DFT results

| formula | symmetry | method | result |
|---|---|---|---|
| monoclinic Fe2Zr2Ge2C | No. 12 | DFT-r2SCAN | Bader volume averaged over Zr sites 13.9 Å3; Bader volume averaged over Fe sites 11.8 Å3; Bader volume averaged over Ge sites 19.6 Å3; Bader volume averaged over C sites 12.6 Å3 |
| hexagonal Al3Ba10Ge7 | No. 193 | DFT-r2SCAN | Bader volume averaged over Ba sites 32.1 Å3; Bader volume averaged over Al sites 17.7 Å3; Bader volume averaged over Ge sites 44.6 Å3 |
| monoclinic Nb3LaO9 | No. 11 | DFT-r2SCAN | Bader volume averaged over La sites 18.0 Å3; Bader volume averaged over Nb sites 9.1 Å3; Bader volume averaged over O sites 13.9 Å3 |
| Mn4RhS8 | C2/m | DFT-r2SCAN | Bader volume averaged over Mn sites 9.6 Å3; Bader volume averaged over Rh sites 14.2 Å3; Bader volume averaged over S sites 22.0 Å3 |
| monoclinic PaBrCl3 | No. 12 | r²SCAN+rVV10 | Bader volume averaged over Pa sites 19.0 Å3; Bader volume averaged over Br sites 33.4 Å3; Bader volume averaged over Cl sites 28.2 Å3 |
| heideite (Ti2FeS4) | - | DFT-r2SCAN | Bader volume averaged over Fe sites 10.5 Å3; Bader volume averaged over Ti sites 9.2 Å3; Bader volume averaged over S sites 22.4 Å3 |
| monoclinic Fe4As3 | No. 12 | DFT-r2SCAN | Bader volume averaged over Fe sites 11.1 Å3; Bader volume averaged over As sites 19.0 Å3 |
| orthorhombic ordered Ta0.1875Nb0.8125 | No. 38 | DFT-r2SCAN | Bader volume averaged over Ta sites 19.1 Å3; Bader volume averaged over Nb sites 17.8 Å3 |
| hexagonal IrMnGe | No. 189 | DFT-r2SCAN | Bader volume averaged over Mn sites 10.5 Å3; Bader volume averaged over Ir sites 19.6 Å3; Bader volume averaged over Ge sites 14.0 Å3 |
| scheelite-type KIO4 | - | DFT-r2SCAN | Bader volume averaged over K sites 19.4 Å3; Bader volume averaged over I sites 11.8 Å3; Bader volume averaged over O sites 17.9 Å3 |
| monoclinic Cr4Si2O7Br2 | No. 7 | r²SCAN+U | Bader volume averaged over Cr sites 12.3 Å3; Bader volume averaged over Si sites 2.8 Å3; Bader volume averaged over O sites 14.3 Å3; Bader volume averaged over Br sites 31.8 Å3 |
| HoFe4Al8 | I4/mmm | DFT-r2SCAN | Bader volume averaged over Ho sites 15.8 Å3; Bader volume averaged over Fe sites 20.3 Å3; Bader volume averaged over Al sites 11.5 Å3 |
| Fe4CoRhSi2 | P-4m2 | DFT-r2SCAN | Bader volume averaged over Fe sites 10.3 Å3; Bader volume averaged over Co sites 11.2 Å3; Bader volume averaged over Rh sites 15.5 Å3; Bader volume averaged over Si sites 11.6 Å3 |
| monoclinic Zn5Au2 | No. 15 | DFT-r2SCAN | Bader volume averaged over Au sites 22.7 Å3; Bader volume averaged over Zn sites 13.6 Å3 |
| In3Ga8Al3 | Immm | DFT-r2SCAN | Bader volume averaged over In sites 23.0 Å3; Bader volume averaged over Ga sites 20.0 Å3; Bader volume averaged over Al sites 14.9 Å3 |
| monoclinic Pd6ScSb2 | No. 12 | DFT-r2SCAN | Bader volume averaged over Sc sites 10.2 Å3; Bader volume averaged over Pd sites 17.2 Å3; Bader volume averaged over Sb sites 19.0 Å3 |
| monoclinic GaSrBa | No. 12 | DFT-r2SCAN | Bader volume averaged over Ba sites 39.0 Å3; Bader volume averaged over Sr sites 31.1 Å3; Bader volume averaged over Ga sites 51.2 Å3 |
| tetragonal Sc2Zr2CBi2 | No. 139 | DFT-r2SCAN | Bader volume averaged over Sc sites 13.2 Å3; Bader volume averaged over Zr sites 15.9 Å3; Bader volume averaged over C sites 15.0 Å3; Bader volume averaged over Bi sites 41.1 Å3 |
| CaZn2In | Fm-3m | DFT-r2SCAN | Bader volume averaged over Ca sites 13.5 Å3; Bader volume averaged over Zn sites 21.0 Å3; Bader volume averaged over In sites 25.4 Å3 |
| Nb4SnC2N | P-6m2 | DFT-r2SCAN | Bader volume averaged over Nb sites 12.5 Å3; Bader volume averaged over Sn sites 23.9 Å3; Bader volume averaged over C sites 11.2 Å3; Bader volume averaged over N sites 12.2 Å3 |
| orthorhombic RhLa2N3 | No. 71 | DFT-r2SCAN | Bader volume averaged over La sites 18.6 Å3; Bader volume averaged over Rh sites 16.2 Å3; Bader volume averaged over N sites 13.1 Å3 |
| cubic InPd3 | No. 221 | DFT-r2SCAN | Bader volume averaged over Pd sites 16.4 Å3; Bader volume averaged over In sites 14.6 Å3 |
| Cs2ZnP2Se6 | P-1 | r²SCAN+rVV10 | Bader volume averaged over Cs sites 37.9 Å3; Bader volume averaged over Zn sites 14.1 Å3; Bader volume averaged over P sites 14.7 Å3; Bader volume averaged over Se sites 35.4 Å3 |
| orthorhombic GaKH4 | No. 62 | DFT-r2SCAN | Bader volume averaged over K sites 21.7 Å3; Bader volume averaged over Ga sites 16.6 Å3; Bader volume averaged over H sites 12.7 Å3 |
| tetragonal Al4GaAu2La | No. 129 | DFT-r2SCAN | Bader volume averaged over La sites 22.5 Å3; Bader volume averaged over Au sites 35.4 Å3; Bader volume averaged over Ga sites 26.0 Å3; Bader volume averaged over Al sites 9.4 Å3 |
| C14H10ClP | P21 | r²SCAN+rVV10 | Bader volume averaged over C sites 11.0 Å3; Bader volume averaged over H sites 6.5 Å3; Bader volume averaged over P sites 18.7 Å3; Bader volume averaged over Cl sites 30.8 Å3 |
| monoclinic Tl3Rb2I5 | No. 12 | r²SCAN+rVV10 | Bader volume averaged over Rb sites 30.6 Å3; Bader volume averaged over Tl sites 35.3 Å3; Bader volume averaged over I sites 54.7 Å3 |
| monoclinic Co3MnY3 | No. 12 | DFT-r2SCAN | Bader volume averaged over Y sites 17.1 Å3; Bader volume averaged over Mn sites 17.1 Å3; Bader volume averaged over Co sites 23.0 Å3 |
| trigonal Mn2SrTl3Cl9 | No. 164 | r²SCAN+U+rVV10 | Bader volume averaged over Tl sites 34.1 Å3; Bader volume averaged over Sr sites 18.1 Å3; Bader volume averaged over Mn sites 10.8 Å3; Bader volume averaged over Cl sites 30.8 Å3 |
| tetragonal Zr2ScSi2 | No. 127 | DFT-r2SCAN | Bader volume averaged over Sc sites 12.2 Å3; Bader volume averaged over Zr sites 17.4 Å3; Bader volume averaged over Si sites 23.5 Å3 |
| tetragonal InSb4F13 | No. 82 | DFT-r2SCAN | Bader volume averaged over In sites 29.8 Å3; Bader volume averaged over Sb sites 18.1 Å3; Bader volume averaged over F sites 15.0 Å3 |
| TlICl | I4/mmm | r²SCAN+rVV10 | Bader volume averaged over Tl sites 30.7 Å3; Bader volume averaged over I sites 45.0 Å3; Bader volume averaged over Cl sites 28.9 Å3 |